Crystal; Space group; Theory; Atomic volume [A^3/atom]
CdHgBi2As2; Pm; DFT-PBEsol; 26